Q: What does hybrid DFT (HSE06) give for Li3Ba5Ag2Te5F5 (space group P2/c, #13)?
A: The formation energy is -2.4 eV/atom.